| formula | symmetry | functional | remark | formation energy from the elements [eV per atom] |
|---|---|---|---|---|
| Ti3Hf2N4 | P-3m1, #164 | r2SCAN | - | -1.7 |
| In3PmNd2Te6 | C2/m, #12 | r2SCAN+rVV10 | - | -1.2 |
| MgSiBO3F3 | R3, #146 | r2SCAN+rVV10 | - | -3.2 |
| Sn3Hf5 | P63/mcm, #193 | vdW-DF-cx | - | -0.4 |
| Nb4Ag3 | P6/mmm | HSE06 | - | 0.4 |
| PdMnTiHf | P4mm, #99 | r2SCAN | - | -0.4 |
| Cu5LaP3 | Cmcm, #63 | r2SCAN | - | -0.5 |
| W3Ti | P2/m, #10 | HSE06 | doubtful: it includes the strain energy of another functional's geometry | 0.0 |